DFT results

When ThRb3Cl7 [Cm] is calculated with r²SCAN+rVV10 shifted to the HSE06 gap, the RI at 589 nm (vibration direction 9° from a) is 1.63, the refractive index (589 nm, nearly ⊥ ab plane) is 1.64 and the n (E ∥ b, λ = 589 nm) is 1.65.

When Zn2InAsO6 [C2/c] is calculated with r²SCAN shifted to the HSE06 gap, the refractive index n for 589 nm light polarised nearly normal to the b–c plane is 1.96, the n (E ∥ b, λ = 589 nm) is 2.00 and the refractive index at 589 nm at 3° to the c axis is 2.00.